Computed values

Mo3S4 in R-3, rhombohedral was studied in r2SCAN, where its unit cell volume (hexagonal axes, Z = 6) equals 810.6 Å³ and its volume per atom equals 19.30 Å³.
CsPbClBr2 in P4/mmm was studied in SevenNet-l3i5 (machine-learned potential), where its cell volume V (5 atoms) equals 207.5 Å³ and its volume per atom equals 41.50 Å³.
Within optB86b-vdW, Sn4Sb2Te in R-3m, rhombohedral is found to have a unit cell volume (hexagonal axes, Z = 3) of 636.9 Å³.
scheelite-type CaMoO4 in I41/a was studied in PET-OMAD-S+D3(BJ) (machine-learned potential), where its volume of the unit cell equals 297.8 Å³, its number of atoms in the cell equals 24 and its volume per atom equals 12.41 Å³.
Within SevenNet-0 (machine-learned potential), magnesium gallate in R3m, rhombohedral is found to have a unit cell volume (hexagonal axes, 42 atoms) of 448.5 Å³.
TiNbGa in P63/mmc, hexagonal was studied in r2SCAN, where its unit cell volume (Z = 2) equals 97.50 Å³ and its volume per atom equals 16.25 Å³.
Within PET-OMAD-S (machine-learned potential), Zr6ZnSb2 in P-62m is found to have a cell volume V (Z = 1) of 191.3 Å³.
La6Zr3O2 in I4/mmm was studied in r2SCAN, where its cell volume V equals 628.2 Å³ and its number of formula units Z equals 2.
Within r2SCAN, YbInGa in P63mc, hexagonal is found to have a volume of the conventional unit cell (6 atoms) of 138.9 Å³ and a volume per atom of 23.15 Å³.
Within PET-OMATPES (a learned potential that was trained on r2SCAN), at its own relaxed structure and not DFT's, β-cobalt aluminide is found to have a unit-cell volume (Z = 1) of 22.44 Å³.
Within PBEsol, Ta2MoN3 in P-6m2, hexagonal is found to have a volume of the unit cell of 62.56 Å³, a number of formula units Z of 1 and a volume per atom of 10.43 Å³.
rock-salt lithium chloride was studied in PBE, where its conventional cell volume equals 136.2 Å³, its number of atoms in the cell equals 8 and its volume per atom equals 17.02 Å³.
Mn3O2F4 in Pmn21, orthorhombic was studied in PBE, where its cell volume (Z = 2) equals 213.2 Å³ and its volume per atom equals 11.85 Å³.
silicon carbide in P-6m2, hexagonal was studied in GFN1-xTB (tight binding), where its volume of the conventional unit cell equals 63.88 Å³ and its number of atoms in the cell equals 4.
Within LDA, MoRuAg in I4mm, tetragonal is found to have a unit cell volume (6 atoms) of 89.57 Å³.
TaZrTi2O8 in Cmm2, orthorhombic was studied in SevenNet-0 (machine-learned potential), where its unit cell volume equals 282.3 Å³ and its number of atoms in the cell equals 24.